DFT results

HgZn3S3Se (P3m1) by PET-OMat-S (machine-learned potential) -> volume of the unit cell 180.4 Å³, number of formula units Z 1, volume per atom 22.55 Å³
CdHg6Te7 (R3m) by r²SCAN -> cell volume V (hexagonal axes) 1490 Å³, number of formula units Z 3
TlCuHgI4 (I-4) by HSE06 -> cell volume (Z = 2) 578.1 Å³
hcp aluminium by PBEsol -> unit cell volume 32.74 Å³, number of atoms in the cell 2